formula  space group  case  theory  remark  result
non-crystalline Hf0.61Zr0.21La0.18O1.91  -  -  r2SCAN+rVV10  a learned potential made the glass; this method failed its lab check; its conductivities tend to be low  κ_AF(100 K) 0.406 W/(m K); κ_AF(150 K) 0.557 W/(m K); κ_AF(200 K) 0.670 W/(m K); κ_AF(250 K) 0.749 W/(m K); κ_AF(400 K) 0.875 W/(m K); κ_AF(500 K) 0.913 W/(m K)
Ag1 Ge2 Hf1  P4/nmm, tetragonal  -  r²SCAN  -  enthalpy of formation -0.28 eV per atom
LiZnSb  F-43m  -  r2SCAN + SOC  The undoped crystal's own electrons and holes change the coefficient by 10 μV/K or more up to 10¹⁸ per cm³ at 900 K, and the second set's often at heavier doping and lower temperature too. Those values hang on the gap, and on giving electrons and holes the same relaxation time. r2SCAN usually makes a gap too narrow. HSE06 gives these bands a gap of 1.17 eV  intrinsic carrier density at 600 K 2.9e+15 cm^-3; intrinsic carrier density at 900 K 1.7e+17 cm^-3
MgCuAu4Zn2  R-3m  -  r²SCAN  -  average atomic basin volume of magnesium from Bader analysis 5.3 Å³; average atomic basin volume of copper from Bader analysis 11.3 Å³; average atomic basin volume of gold from Bader analysis 21.4 Å³; average atomic basin volume of zinc from Bader analysis 11.7 Å³
Ba2 Bi1 Cl1  R-3m, rhombohedral  -  r2SCAN+rVV10 shifted to the HSE06 gap  -  calculated absorption threshold measured from the band-gap energy 0.18 eV; lowest photon energy with direct absorption coefficient α_dir ≥ 10 μm⁻¹ 1.85 eV; direct contribution to the absorption coefficient at 589 nm 15 per μm; limiting efficiency of a 0.5-micrometre-thick solar cell based on the direct absorption spectrum 27.3 %
SrIn2S4  Fddd  -  r2SCAN + SOC  -  spin-orbit-induced spin splitting in the valence band 0.00 meV; linear spin-splitting coefficient for holes 0.00 eV Å; magnitude of the conduction-band spin splitting 0.00 meV; spin-splitting coefficient α for conduction electrons 0.00 eV Å
O8 S2 Sn1 Zn1  R-3, rhombohedral  -  r²SCAN  -  CBM effective mass 1.10 mₑ
LuYO2(O2)  Cm  -  r²SCAN  -  average on-site force constant of Lu 252 N/m; average on-site force constant of Y 261 N/m; average on-site force constant of O 201 N/m
Ca1 Ni1 Sn3  Cmmm, orthorhombic  -  r²SCAN  -  interband contribution to ε_2 at 0.5 eV 40; interband contribution to ε_2 at 0.75 eV 24; interband contribution to ε_2 at 1 eV 22; interband contribution to ε_2 at 1.25 eV 19; interband contribution to ε_2 at 1.5 eV 18; interband contribution to ε_2 at 2 eV 21
Ag1 Cu7  P4/mmm, tetragonal  (1 0 1) facet, Cu termination above Cu, Cu and Ag  r²SCAN  -  work function φ 4.44 eV
Ir1 Pt1 Zr4  P4/mcc, tetragonal  (1 0 1) facet, 8.4 Å film  HSE06  -  work function φ 3.64 eV
Au5 Mn1 Pd12  C2/m, monoclinic  -  r²SCAN  -  Mn 3d partial density of states at the Fermi level per eV per Mn atom 0.099; Pd 4d partial density of states at the Fermi level per eV per Pd atom 1.12; Au 5d partial density of states at the Fermi level per eV per Au atom 0.32